Simulation summary

r²SCAN+rVV10 predicts that ZnInAlTe4 (I-4, No. 82) (T = 300 K) has a lattice thermal conductivity (κ_l) along [100] of 4.4 W/(m·K), a lattice thermal conductivity along the b axis of 4.4 W/(m·K) and a lattice thermal conductivity along [001] of 5.1 W/(m·K). HSE06+SOC predicts that CB electrons in Tl2SnF6 (P-3m1, No. 164) has a maximum power factor per unit relaxation time (PF/τ) at 300 K of 6.2 ×10¹⁰ W/(m K² s), a maximum power factor per unit relaxation time (PF/τ) at 600 K of 17 ×10¹⁰ W/(m K² s) and a maximum power factor per unit relaxation time (PF/τ) at 900 K of 30 ×10¹⁰ W/(m K² s). HSE06 predicts that CaZn2P2 (P-3m1, No. 164) has a calculated bandgap energy of 1.52 eV. HSE06 gives LaDy3S6 (P2_1/m, No. 11) (remark: 4f levels left out) a calculated bandgap energy of 1.83 eV. r²SCAN+rVV10 gives LaZnSiSb (P-4m2, No. 115) an average volume per atom of 23.7 Å³/atom. r²SCAN predicts that BaMnPtO6 (P312) (at 300 K) has a κ_L of 6.0 W/(m·K), an isotopically pure lattice thermal conductivity of 6.1 W/(m·K), a κ_L at 100 nm grain size of 4.6 W/(m·K), a thermal diffusivity of the lattice of 2.8 mm²/s, a heat capacity at constant volume (C_v) of 2.19 MJ/(m³ K) and a heat-capacity-weighted phonon–phonon linewidth in per cent of frequency of 1.2. PBEsol+DMFT at 600 K with a fixed double counting predicts that V3PdAu2 (C2/m, No. 12) (double counting: fixed, bands: pbesol, kelvin: 600) has a magnetic-ion PDOS normalized to the total DOS at the poorer DMFT gap edge (0 when the gap is absent or determined by a wide band) of 0.00 %. HSE06 predicts that Mn7SiO12 (I4_1/acd, No. 142) has a largest sphere-integrated Mn moment magnitude of 4.26 μB. r²SCAN gives a Lu3Si5 contact to Si (001), with interfacial Zn an interfacial energy per unit area (γ_int) of 0.72 J m-2. r²SCAN predicts that Zn6S3Se2Te (P3m1, No. 156) has a lowest ω_opt(Γ) (< 0 if imaginary) of 32.57 cm^-1. r²SCAN predicts that AlN (aluminum nitride) (R3m, No. 160) (T = 600 K) has a cubic anharmonicity of the forces at classical thermal amplitudes as a percentage of the harmonic term of 16, a percent 4-phonon contribution to τ⁻¹ of heat-carrying phonons of 5 and a wave-like tunneling share of κ_L in percent of 1. r²SCAN gives Ta2Nb5Co6 (R-3m, No. 166) an occupation n_5d per Ta atom of 4.1, an occupied Ta 5d band center relative to the Fermi level of -2.36 eV, an occupation n_4d per Nb atom of 4.3, an occupied Nb 4d band center relative to the Fermi level of -2.33 eV, an occupation n_3d per Co atom of 7.8 and an occupied Co 3d band center relative to the Fermi level of -2.31 eV.